## rhombohedral Y3CF3 [R-3, #148]
r2SCAN results
shortest Y–F distance: 2.35 Å
shortest Y–C distance: 2.48 Å